| crystal | symmetry | system | functional | remark | result | experiment |
|---|---|---|---|---|---|---|
| CoFe4Zn5 | No. 123 | - | PBEsol+SOC | - | electronic DOS in a window of about ±0.2 eV centered on the Fermi energy 0.738 states/eV per atom; maximum atom-resolved spin moment 2.302 Bohr magnetons; maximum absolute site-resolved orbital moment m_orb 0.076 Bohr magnetons | - |
| Au3GaMg4 | No. 123 | - | DFT-r2SCAN | - | electronic DOS in a window of about ±0.2 eV centered on the Fermi energy 0.276 states/eV per atom | - |
| AgIn4Ni | No. 123 | at 6 GPa | DFT-r2SCAN | - | electronic DOS in a window of about ±0.2 eV centered on the Fermi energy 0.333 states/eV per atom | - |
| CaLa2Zn6 | No. 191 | uniaxially strained by +1.5% along [0001], zero transverse strain | mBEEF | - | electronic DOS in a window of about ±0.2 eV centered on the Fermi energy 0.777 states/eV per atom | - |
| AsAu3Ba2Pb4 | No. 115 | using the Ba2Au3Sn4As cell parameters | DFT-PBEsol | - | electronic DOS in a window of about ±0.2 eV centered on the Fermi energy 0.396 states/eV per atom | - |
| GaTi3 | No. 59 | - | optB88-vdW | - | electronic DOS in a window of about ±0.2 eV centered on the Fermi energy 0.918 states/eV per atom | - |
| IrRu3 | P63/mmc | - | r2SCAN+SOC | doubtful | electronic DOS in a window of about ±0.2 eV centered on the Fermi energy 0.847 states/eV per atom | - |
| SrGaP | P4/nmm | on the lattice of SrSnP | DFT-HSE06 | - | electronic DOS in a window of about ±0.2 eV centered on the Fermi energy 0.143 states/eV per atom | - |
| La2SiO2 | I4/mmm | - | r2SCAN+SOC | - | electronic DOS in a window of about ±0.2 eV centered on the Fermi energy 0.748 states/eV per atom | - |
| AlGa2Sr4 | No. 166 | - | DFT-PBEsol | - | electronic DOS in a window of about ±0.2 eV centered on the Fermi energy 0.836 states/eV per atom; Hill-averaged shear modulus GH 16.45 GPa; E_Hill 40.53 GPa; elastic stiffness c11 49.03 GPa; elastic stiffness c12 20.75 GPa; elastic stiffness c13 9.83 GPa | - |
| Ca2CoNiP4Pd2 | No. 21 | - | rVV10 | - | electronic DOS in a window of about ±0.2 eV centered on the Fermi energy 0.502 states/eV per atom; spin polarisation near the Fermi level -14.98 %; maximum atom-resolved spin moment 0.866 Bohr magnetons | - |
| VPt3 | Pm-3m | -2% uniaxial strain along [111] | r2SCAN+SOC | - | electronic DOS in a window of about ±0.2 eV centered on the Fermi energy 0.929 states/eV per atom; maximum atom-resolved spin moment 1.673 Bohr magnetons; maximum absolute site-resolved orbital moment m_orb 0.045 Bohr magnetons | unstrained VPt3 (phase not stated): ordered moment 1 μB (for V, 1.7 K, atomically ordered) |